First-principles data

- BaNiSi (Cmce): r2SCAN quadrupole coupling size (Ni) 5.24 MHz, highest NQR line (Ni) 2.98 MHz, field gradient Vzz (Si) -5.24 ×10²¹ V/m², field gradient's asymmetry (Si) 0.73
- Li3NdSb2 (P-3m1): r2SCAN electrons per atom (filled shells, Nd 5d) 2.0, electrons per atom (filled shells, Sb 5s) 1.6, band centre from the Fermi level (filled shells, Sb 5s) -9.27 eV, electrons per atom (filled shells, Sb 5p) 4.4, band centre from the Fermi level (filled shells, Sb 5p) -2.41 eV
- Nb5W2 (I4/mmm): r2SCAN unscreened plasma energy of free electrons 7.49 eV, least unscreened plasma energy over polarisations 6.36 eV, plasmonic quality −ε1/ε2 at 633 nm 0.15, sunlight absorbed by an opaque piece 32 %, daylight through a 10 nm film 18 %, mean interband ε2 from 800 to 2500 nm 28
- zinc-blende BeS (F-43m), mobile holes (h⁺): r2SCAN + SOC highest power factor over relaxation time (300 K) 18 ×10¹⁰ W/(m K² s), highest power factor over relaxation time (600 K) 53 ×10¹⁰ W/(m K² s), highest power factor over relaxation time (900 K) 93 ×10¹⁰ W/(m K² s)